| Crystal | Space group | Method | Remark | Result |
|---|---|---|---|---|
| tetragonal Li2MoO4 | I-4 | r2SCAN, of the electrons alone, at long wavelengths | - | real part of the refractive index 1.671; optical birefringence 0.075 |
| rhombohedral Ti2Be2CN2 | R-3m | r2SCAN | - | volume per atom 8.4 Å³/atom |
| hexagonal TmPtCu3In | P6_3/mmc | r2SCAN | 4f moments left out | net spin moment 0.00 μB/atom |
| LaErSeS2 | Pnma | PBE | - | calculated density 4.95 g/cm^3; E_compound − E_competing phases 41 meV per atom |
| cubic Na5Pt6Ge6 | Im-3m | a learned potential, quasi-harmonic to first order, on a structure that the potential relaxed and DFT didn't | - | thermal expansion coefficient along the c axis at 300 K from a machine-learned potential 16.2 ppm/K |
| rhombohedral NaTlSe2 | R-3m | PBEsol | - | lowest ω_opt(Γ) (< 0 if imaginary) 53.05 cm^-1 |
| tetragonal Ba3CaTi4O12 | P4mm | r2SCAN | - | formation energy from the elements -3.39 eV per atom |
| tetragonal SrCaCu4O4 | I-4m2 | r2SCAN | - | calculated density 5.34 g/cm^3; E_compound − E_competing phases 56 meV per atom; atomization energy per atom 4.61 eV per atom |